Simulation summary

At the r2SCAN level, ReTl2F6 (P-3m1) shows an average atomic basin volume of thallium from Bader analysis of 26.9 Å^3, an average atomic basin volume of rhenium from Bader analysis of 11.5 Å^3 and an average atomic basin volume of fluorine from Bader analysis of 14.0 Å^3. According to r2SCAN+rVV10, TaAg3Se2S2 (Cmm2) has an average atomic basin volume of silver from Bader analysis of 23.1 Å^3, an average atomic basin volume of tantalum from Bader analysis of 14.4 Å^3, an average atomic basin volume of selenium from Bader analysis of 35.4 Å^3 and an average atomic basin volume of sulfur from Bader analysis of 30.1 Å^3. According to r2SCAN+rVV10, IrLa6Br11 (C2/m) has an average atomic basin volume of lanthanum from Bader analysis of 22.9 Å^3, an average atomic basin volume of iridium from Bader analysis of 38.0 Å^3 and an average atomic basin volume of bromine from Bader analysis of 34.6 Å^3. According to r2SCAN, ZrTiPt6 (P4/mmm) has an average atomic basin volume of zirconium from Bader analysis of 11.4 Å^3, an average atomic basin volume of titanium from Bader analysis of 8.9 Å^3 and an average atomic basin volume of platinum from Bader analysis of 17.5 Å^3. At the r2SCAN level, ZnPdRhZr (I-4m2) shows an average atomic basin volume of zirconium from Bader analysis of 12.6 Å^3, an average atomic basin volume of rhodium from Bader analysis of 19.0 Å^3, an average atomic basin volume of palladium from Bader analysis of 18.3 Å^3 and an average atomic basin volume of zinc from Bader analysis of 12.9 Å^3. At the r2SCAN+rVV10 level, ThLiCsTe3 (Cmcm) shows an average atomic basin volume of cesium from Bader analysis of 39.7 Å^3, an average atomic basin volume of lithium from Bader analysis of 3.9 Å^3, an average atomic basin volume of thorium from Bader analysis of 24.1 Å^3 and an average atomic basin volume of tellurium from Bader analysis of 51.9 Å^3. According to r2SCAN, In6ScLa5 (Immm) has an average atomic basin volume of lanthanum from Bader analysis of 26.1 Å^3, an average atomic basin volume of scandium from Bader analysis of 14.7 Å^3 and an average atomic basin volume of indium from Bader analysis of 34.5 Å^3. At the r2SCAN level, HfCu (P4/nmm) shows an average atomic basin volume of hafnium from Bader analysis of 16.9 Å^3 and an average atomic basin volume of copper from Bader analysis of 15.8 Å^3. According to r2SCAN+rVV10, La6PtAs2Se3 (C2/m) has an average atomic basin volume of lanthanum from Bader analysis of 23.0 Å^3, an average atomic basin volume of platinum from Bader analysis of 35.4 Å^3, an average atomic basin volume of arsenic from Bader analysis of 34.3 Å^3 and an average atomic basin volume of selenium from Bader analysis of 33.8 Å^3. At the r2SCAN level, MoCrIr2 (P4/mmm) shows an average atomic basin volume of molybdenum from Bader analysis of 12.3 Å^3, an average atomic basin volume of chromium from Bader analysis of 9.8 Å^3 and an average atomic basin volume of iridium from Bader analysis of 17.4 Å^3. According to r2SCAN+U, AgMo2O2(PO4)(P2O7) (P21/c) has an average atomic basin volume of silver from Bader analysis of 19.8 Å^3, an average atomic basin volume of molybdenum from Bader analysis of 9.9 Å^3, an average atomic basin volume of phosphorus from Bader analysis of 2.8 Å^3 and an average atomic basin volume of oxygen from Bader analysis of 15.4 Å^3. At the r2SCAN level, RhRu5Hf6 (Immm) shows an average atomic basin volume of hafnium from Bader analysis of 12.9 Å^3, an average atomic basin volume of ruthenium from Bader analysis of 20.9 Å^3 and an average atomic basin volume of rhodium from Bader analysis of 20.7 Å^3. At the r2SCAN level, Cd2Ag4Ac (I4/mmm) shows an average atomic basin volume of actinium from Bader analysis of 25.4 Å^3, an average atomic basin volume of silver from Bader analysis of 21.6 Å^3 and an average atomic basin volume of cadmium from Bader analysis of 19.9 Å^3. According to r2SCAN+rVV10, VKS2 (C2/c) has an average atomic basin volume of potassium from Bader analysis of 22.2 Å^3, an average atomic basin volume of vanadium from Bader analysis of 11.3 Å^3 and an average atomic basin volume of sulfur from Bader analysis of 34.0 Å^3. According to r2SCAN+rVV10, MgRa2As2 (Ibam) has an average atomic basin volume of radium from Bader analysis of 34.8 Å^3, an average atomic basin volume of magnesium from Bader analysis of 6.8 Å^3 and an average atomic basin volume of arsenic from Bader analysis of 46.3 Å^3. According to r2SCAN, SnAl2Ba3Ge (Imm2) has an average atomic basin volume of barium from Bader analysis of 32.0 Å^3, an average atomic basin volume of aluminum from Bader analysis of 23.8 Å^3, an average atomic basin volume of tin from Bader analysis of 50.1 Å^3 and an average atomic basin volume of germanium from Bader analysis of 45.1 Å^3. At the r2SCAN level, Rb2BaOs2O7 (I4/mmm) shows an average atomic basin volume of rubidium from Bader analysis of 23.4 Å^3, an average atomic basin volume of barium from Bader analysis of 19.8 Å^3, an average atomic basin volume of osmium from Bader analysis of 10.8 Å^3 and an average atomic basin volume of oxygen from Bader analysis of 12.4 Å^3. At the r2SCAN level, Pr6N3S4Cl (Pnma) shows an average atomic basin volume of praseodymium from Bader analysis of 20.2 Å^3, an average atomic basin volume of nitrogen from Bader analysis of 18.8 Å^3, an average atomic basin volume of sulfur from Bader analysis of 29.9 Å^3 and an average atomic basin volume of chlorine from Bader analysis of 26.6 Å^3. At the r2SCAN level, TiYO3Br (C2/m) shows an average atomic basin volume of yttrium from Bader analysis of 13.3 Å^3, an average atomic basin volume of titanium from Bader analysis of 7.1 Å^3, an average atomic basin volume of oxygen from Bader analysis of 13.9 Å^3 and an average atomic basin volume of bromine from Bader analysis of 32.4 Å^3. According to r2SCAN, CuNiSr (P-6m2) has an average atomic basin volume of strontium from Bader analysis of 19.3 Å^3, an average atomic basin volume of nickel from Bader analysis of 21.8 Å^3 and an average atomic basin volume of copper from Bader analysis of 21.4 Å^3. At the r2SCAN level, Zr2Fe3Cu (P63/mmc) shows an average atomic basin volume of zirconium from Bader analysis of 14.7 Å^3, an average atomic basin volume of iron from Bader analysis of 14.8 Å^3 and an average atomic basin volume of copper from Bader analysis of 14.9 Å^3. At the r2SCAN level, Cr2K2HAsO10 (P3221) shows an average atomic basin volume of potassium from Bader analysis of 19.3 Å^3, an average atomic basin volume of chromium from Bader analysis of 7.5 Å^3, an average atomic basin volume of hydrogen from Bader analysis of 1.1 Å^3, an average atomic basin volume of arsenic from Bader analysis of 7.9 Å^3 and an average atomic basin volume of oxygen from Bader analysis of 18.0 Å^3. According to r2SCAN, V3Rh5 (Amm2) has an average atomic basin volume of vanadium from Bader analysis of 9.7 Å^3 and an average atomic basin volume of rhodium from Bader analysis of 15.8 Å^3. At the r2SCAN+U level, MoFe3Ba4O12 (P4/mmm) shows an average atomic basin volume of barium from Bader analysis of 20.5 Å^3, an average atomic basin volume of iron from Bader analysis of 7.6 Å^3, an average atomic basin volume of molybdenum from Bader analysis of 8.2 Å^3 and an average atomic basin volume of oxygen from Bader analysis of 12.2 Å^3. At the r2SCAN+rVV10 level, InLaTl2Cl6 (P21/c) shows an average atomic basin volume of thallium from Bader analysis of 31.5 Å^3, an average atomic basin volume of lanthanum from Bader analysis of 20.6 Å^3, an average atomic basin volume of indium from Bader analysis of 30.1 Å^3 and an average atomic basin volume of chlorine from Bader analysis of 33.8 Å^3. According to r2SCAN, NaSnAsO7C (P21) has an average atomic basin volume of sodium from Bader analysis of 10.1 Å^3, an average atomic basin volume of tin from Bader analysis of 10.2 Å^3, an average atomic basin volume of carbon from Bader analysis of 3.5 Å^3, an average atomic basin volume of arsenic from Bader analysis of 7.6 Å^3 and an average atomic basin volume of oxygen from Bader analysis of 17.0 Å^3. According to r2SCAN, TiK2Si3O9 (P63/m) has an average atomic basin volume of potassium from Bader analysis of 19.8 Å^3, an average atomic basin volume of titanium from Bader analysis of 6.7 Å^3, an average atomic basin volume of silicon from Bader analysis of 2.8 Å^3 and an average atomic basin volume of oxygen from Bader analysis of 15.9 Å^3. At the r2SCAN level, PdSi3As2 (P1) shows an average atomic basin volume of palladium from Bader analysis of 19.8 Å^3, an average atomic basin volume of silicon from Bader analysis of 14.7 Å^3 and an average atomic basin volume of arsenic from Bader analysis of 24.0 Å^3. According to r2SCAN, Sc2CO (C2/c) has an average atomic basin volume of scandium from Bader analysis of 9.1 Å^3, an average atomic basin volume of carbon from Bader analysis of 16.2 Å^3 and an average atomic basin volume of oxygen from Bader analysis of 13.2 Å^3.